Simulation summary

| Crystal | Space group | Case | Theory | Remark | Result |
|---|---|---|---|---|---|
| CoNiRh2 | I-4m2, #119 | - | r2SCAN meta-GGA | - | Co local moment 2.28 μB; Ni local moment 0.96 μB |
| Co2PdTe6 | P-31m, #162 | - | r2SCAN+rVV10 | - | lightness in the CIE L*a*b* color space 81; colour parameter a* -2; CIE b* 2; C*ab 3 |
| CaSnSe2 | R-3m, #166 | - | r2SCAN+rVV10 shifted to the HSE06 gap | - | calculated absorption onset relative to the band gap 0.50 eV; absorption threshold for vertical transitions at α = 10 μm⁻¹ 2.66 eV; direct contribution to the absorption coefficient at 589 nm 1.6 per μm; ideal solar cell efficiency η (thickness L = 0.5 μm, direct absorption) 20.9 % |
| ordered Cd1.5Hg0.5BeTe3 | P3m1, #156 | - | GW (G0W0 from r2SCAN) | - | calculated minimum direct band gap 1.372 eV |
| TaC(110) (rock salt type) with a Pt(001) overlayer | - | - | r2SCAN+rVV10 | this method failed its lab check | ideal work of separation (W_sep) 4.76 J/m^2; work of adhesion (capped at twice the metal surface energy) 4.76 J/m^2; contact angle 25 deg |
| FeRh2Pt3 | P3m1 | - | PBEsol+DMFT | - | maximum PM-phase persistent d-shell moment 2.456 μB; max. instantaneous d moment 2.751 μB |
| Ca3In6Bi2Sb | C2/m | - | r2SCAN meta-GGA | doubtful: the k-mesh, or the interpolation on it, may be too coarse | highest Γ-point phonon frequency of the simulation cell 175.5 cm⁻¹ |
| beta-Ga2O3 | C2/m, #12 | C incorporated on the O sublattice (CO) | r2SCAN meta-GGA | - | metastable (4+/3+) CTL above the VBM 1.39 eV; metastable (3+/2+) CTL above the VBM 1.23 eV; metastable (2+/+) CTL above the VBM 1.64 eV; metastable (+/0) CTL above the VBM 1.11 eV |
| K3V(PO4)2 | P-3m1, #164 | - | r2SCAN+U | - | K 3p PDOS per atom integrated over occupied states 6.0; occupied K 3p band center relative to the valence band maximum -12.65 eV; V 3d PDOS per atom integrated over occupied states 3.0; occupied V 3d band center relative to the valence band maximum -2.38 eV; P 3p PDOS per atom integrated over occupied states 1.0; occupied P 3p band center relative to the valence band maximum -6.02 eV |
| YCuW2O8 | P-1 | - | r2SCAN+SOC | The undoped crystal's own electrons and holes change the coefficient by 10 μV/K or more up to 10¹⁸ per cm³ at 900 K, and the second set's often at heavier doping and lower temperature too. Those values hang on the gap, and on giving electrons and holes the same relaxation time. r2SCAN usually makes a gap too narrow. HSE06 gives these bands a gap of 2.35 eV | intrinsic S(600 K) along the σ_max axis -544 μV/K; intrinsic S(900 K) along the σ_max axis -409 μV/K; intrinsic thermopower along the second most conductive direction at 600 K -984 μV/K; intrinsic thermopower along the second most conductive direction at 900 K -702 μV/K; intrinsic thermopower along the third most conductive direction at 900 K -123 μV/K |
| Gd2GeB2O8 | Pbcn, #60 | 300 K | r2SCAN meta-GGA | - | κL 5.9 W/(m·K); isotopically pure lattice thermal conductivity 6.0 W/(m·K); lattice thermal conductivity at a grain size of 100 nm 3.7 W/(m·K); thermal diffusivity α (lattice only) 2.4 mm²/s; ρc_v 2.49 MJ/(m³ K); anharmonic phonon line width in % of frequency (heat-capacity-weighted average) 1.1 |
| spinel AgIn5S8 | - | vacant In site (VIn), Wyckoff 4c, x = 0.25, y = 0.25, z = 0.25, in the chemical potential limit that most favors the defect | r2SCAN with HSE06 band edges | further charges may be stable | defect formation energy of the +1 charge state for EF at the valence band edge 1.37 eV; defect formation energy of the 0 charge state for EF at the valence band edge 2.21 eV; defect formation energy of the -1 charge state for EF at the valence band edge 3.47 eV; defect formation energy of the -2 charge state for EF at the valence band edge 3.59 eV; defect formation energy of the -3 charge state for EF at the valence band edge 3.98 eV |
| tetragonal LaOF | - | S incorporated on the F sublattice (SF), growth conditions giving the lowest defect formation energy | r2SCAN with HSE06 band edges | - | ΔHf (EF = E_VBM + Eg/2) 1.14 eV |
| AuGaS2 | R-3m, #166 | - | r2SCAN meta-GGA | - | average Bader volume per Au atom 26.6 Å3; average Bader volume per Ga atom 10.3 Å3; average Bader volume per S atom 21.9 Å3 |
| La4YIn | P21/m | - | r2SCAN meta-GGA | - | cohesion energy 3.91 eV atom⁻¹; crystallographic density Dx 6.28 g/cm³ |
| HfNb2Al | P4/mmm, #123 | - | DFT (PBEsol) | - | wavenumber of the lowest-lying optical phonon at the Brillouin zone centre (negative if imaginary) 127.6 cm⁻¹ |
| ordered Sn0.5Ge1.5C3 | Imm2, #44 | - | AM05 | - | DOS near EF (about ±0.2 eV) 0.133 states/eV per atom |
| C4H12Br6O4Ta2 | P-1, #2 | under 0.5 GPa pressure | r2SCAN+D3(BJ) | without LO-TO splitting | highest phonon wavenumber at q = 0 (without LO–TO splitting) 3178 cm⁻¹ |
| Y3Ag8 | C2/m | - | r2SCAN meta-GGA | - | hyperbolic bandwidth 0.00 eV; absorptive part ε2 of the interband dielectric function averaged from 800 to 2500 nm 36 |
| RbSbSeTe | R3m | - | PET-OMAD-S (machine-learned potential) | without LO-TO splitting | highest phonon wavenumber at q = 0 (without LO–TO splitting) 163 cm⁻¹ |
| PrNdO2Br2 | P4mm, #99 | - | HSE06 hybrid DFT | 4f levels left out | calculated minimum vertical gap between the valence and conduction bands 5.56 eV |
| ordered Ta0.25Nb0.75Cr2 | P3m1, #156 | - | r2SCAN meta-GGA | - | Fermi-level DOS including spin-orbit effects 0.88 per eV per atom; spin-orbit-corrected cohesive energy E_coh 4.40 eV atom⁻¹ |
| ordered LaPtSb0.5P0.5 | P3m1, #156 | - | r2SCAN meta-GGA | - | electronic density of states at the Fermi level N(EF) 0.34 per eV per atom |
| SrNiPdAs2 | I4/mmm, #139 | - | r2SCAN meta-GGA | - | volume per atom 18 A^3/atom |
| Sc5Ga2Bi | I4/mcm | - | r2SCAN meta-GGA | - | net spin magnetic moment including spin–orbit interaction 1.99 μB per formula unit |
| TaFeIrAl | F-43m, #216 | - | r2SCAN meta-GGA | - | unscreened intraband plasma energy 2.75 eV; lowest volume plasmon energy Ep 19.52 eV; solar absorptance of an opaque sample 51 %; VLT (10 nm film) 24 %; absorptive part ε2 of the interband dielectric function averaged from 800 to 2500 nm 24 |
| Sc4SiS2 | Cmmm, #65 | - | r2SCAN meta-GGA | - | crystallographic density Dx 3.18 g/cm³; E_hull (compound itself excluded from the hull) 123 meV/atom; cohesion energy 5.21 eV atom⁻¹; DOS at EF 0.51 per eV per atom |
| SrIn2Cl4 | C2/m, #12 | - | r2SCAN+rVV10 | - | shortest Sr–Cl bond length 2.88 Å; shortest In–Cl bond length 2.95 Å |
| rock-salt SrTe | - | (110) slab, top layer half a layer of SrTe, then SrTe | r2SCAN+rVV10 | - | surface formation energy 0.6 J/m^2 |
| Hf3Zr2Si4 | P41212, #92 | - | r2SCAN meta-GGA | - | crystallographic density Dx 8.53 g/cm³; E_hull (compound itself excluded from the hull) -14 meV/atom; cohesion energy 6.38 eV atom⁻¹; DOS at EF 0.53 per eV per atom |
| KGeICl2 | P21/m, #11 | - | HSE06 hybrid DFT | - | calculated minimum vertical gap between the valence and conduction bands 2.85 eV; calculated Eg^SOC 2.72 eV; calculated spin-orbit-corrected direct band-gap energy 2.75 eV |
| LaCo2As2 | I4/mmm, #139 | (101) slab, top layer half a layer of La, then Co | r2SCAN meta-GGA | - | vacuum work function 3.0 eV |